r2SCAN predicts that Pb₂ZrTiO₆ (Pm, no. 6) has an average volume per atom of 13.7 Å3/atom.
HSE06+D3 predicts that Ag₂ZnSiTe₄ (I4̄2m, no. 121) has an average volume per atom of 28.5 Å3/atom.